| formula | symmetry | system | theory | phonon frequency below which 50% of the heat is carried [cm-1] | phonon frequency below which 90% of the heat is carried [cm-1] |
|---|---|---|---|---|---|
| MnGa | R3̄m | for T = 300 K | r²SCAN | 46 | 147 |
| alpha-SrSiO₃ | C2/c | for T = 600 K | r²SCAN | 58 | 210 |
| BaGaAlTe4 | P4/nbm | at 300 K | r²SCAN+rVV10 | 28 | 83 |
| EuMg₂Sb₂ | P3̄m1 | for T = 300 K | r²SCAN+rVV10 | 54 | 94 |